DFT results

formula, space group, method, "electrons per atom (filled shells, Hf 5d)", "band centre from the Fermi level (filled shells, Hf 5d) [eV]", "electrons per atom (filled shells, Cu 3d)", "band centre from the Fermi level (filled shells, Cu 3d) [eV]", "electrons per atom (filled shells, Zn 3d)", "band centre from the Fermi level (filled shells, Zn 3d) [eV]"
ZnCu2Hf, "Fm-3m, cubic", DFT-r2SCAN, 3.7, -2.45, 9.7, -3.49, 9.9, -7.22